| compound | space group | functional | result |
|---|---|---|---|
| SrBi2O6 | P-31m, trigonal | SCAN | cell volume 143.2 Å³; number of formula units Z 1 |
| ScTlS2 | P63/mmc, hexagonal | DFT (LDA) | unit cell volume 170.5 Å³; number of formula units Z 2 |
| C21H12OS2 | P2/c | rVV10 | cell volume 740.0 Å³; number of atoms in the cell 72 |
| NiPo2 | P-3m1, trigonal | r²SCAN+rVV10 | unit cell volume 75.72 Å³; number of formula units Z 1; volume per atom 25.24 Å³ |
| Y4Co4Ga | C2/m, monoclinic | DFT (r2SCAN) | cell volume V (18 atoms) 340.8 Å³; volume per atom 18.94 Å³ |
| Zr3Si2O10 | C2/m | DFT (PBEsol) | cell volume (Z = 2) 349.0 Å³ |
| Pt5InP | P4/mmm | DFT (r2SCAN) | volume of the conventional unit cell (7 atoms) 110.3 Å³; volume per atom 15.76 Å³ |
| ScCdInO4 | Imma, orthorhombic | DFT (PBE) | volume of the conventional unit cell 391.7 Å³; number of atoms in the cell 28 |